| compound | symmetry | case | expt. | functional | result |
|---|---|---|---|---|---|
| B1 Fe1 | Cmcm | ε = +1.5% along [010], all other strain components zero | unstrained B1 Fe1 (Pnma): Sommerfeld coefficient = 10.33 mJ/(mol K²) | PBEsol+DMFT | electronic heat capacity coefficient γ 23.16 mJ/(mol K²) |
| Y6AlSe4 | Cmcm | - | - | r²SCAN+rVV10 | energy above hull 0.0 meV/atom; cohesive energy 5.29 eV/atom; states at Fermi level 0.55 per eV per atom; unenhanced Sommerfeld coefficient 14.3 mJ/(mol K²); density 5.27 g/cm³ |
| Ni1 Pt8 | I4/mmm | - | - | PBEsol+DMFT | electronic heat capacity coefficient γ 51.291 mJ/(mol K²) |
| MoZr2N | Immm | - | - | PBEsol+DMFT | electronic heat capacity coefficient γ 7.428 mJ/(mol K²) |
| Cr1 Mg3 N4 | Pmn2_1 | - | - | DFT-r2SCAN | isochoric heat capacity (50 K) 10.4 J/(mol K); isochoric heat capacity (100 K) 40.8 J/(mol K); isochoric heat capacity (200 K) 100.8 J/(mol K); isochoric heat capacity (298 K) 136.8 J/(mol K); isochoric heat capacity (600 K) 179.2 J/(mol K); isochoric heat capacity (1000 K) 191.2 J/(mol K) |
| tetrarooseveltite (BiAsO4) | - | - | BiAsO4 (phase not stated): heat capacity = 121.12 J/(mol K) (298.15 K), standard entropy = 168.07 J/(mol K) (298.15 K) | DFT-PBEsol | lowest optical phonon at the zone centre (negative if imaginary) 81.41 cm⁻¹; mean linear thermal expansion coefficient at 300 K 9.055 10⁻⁶/K; mean Grüneisen parameter at 300 K 1.491; heat capacity at constant pressure at 300 K 116.64 J/(mol K); entropy at 298.15 K 132.24 J/(mol K) |
| Ag2 Ge1 O6 Te1 | P-31c | - | - | DFT-r2SCAN | vibrational entropy (50 K) 30 J/(mol K); vibrational entropy (100 K) 78 J/(mol K); vibrational entropy (200 K) 161 J/(mol K); vibrational entropy (298 K) 230 J/(mol K); vibrational entropy (600 K) 380 J/(mol K); vibrational entropy (1000 K) 501 J/(mol K) |
| Cl4 F1 Tc1 | P-1 | - | - | r²SCAN+rVV10 | energy above hull 10 meV/atom; cohesive energy 3.30 eV/atom; states at Fermi level 0.33 per eV per atom; unenhanced Sommerfeld coefficient 4.74 mJ/(mol K²); density 3.05 g/cm³ |
| alpha-Bi2O3 | P21/c | - | heat capacity = 113.5 J/(mol K) (monoclinic, 298 K) | r²SCAN, quasi-harmonic to first order, at constant pressure, with the electrons' part, if any | heat capacity at constant pressure at 300 K by r2SCAN 108.0 J/(mol K) |
| C1 Ga1 La3 | C2/m | - | - | DFT-r2SCAN | energy above hull 57 meV/atom; cohesive energy 4.81 eV/atom; states at Fermi level 0.54 per eV per atom; unenhanced Sommerfeld coefficient 6.35 mJ/(mol K²); density 6.08 g/cm³ |
| Ga1 Pt5 Zn2 | Pbam | - | - | DFT-r2SCAN | energy above hull 0.0 meV/atom; cohesive energy 4.84 eV/atom; states at Fermi level 0.40 per eV per atom; unenhanced Sommerfeld coefficient 7.60 mJ/(mol K²); density 16.73 g/cm³; formation energy with spin-orbit coupling -0.528 eV/atom |
| Fe1 Nb4 Si3 | I4/mcm | - | - | DFT-r2SCAN | energy above hull 29 meV/atom; cohesive energy 6.18 eV/atom; states at Fermi level 0.36 per eV per atom; unenhanced Sommerfeld coefficient 6.80 mJ/(mol K²); density 7.04 g/cm³ |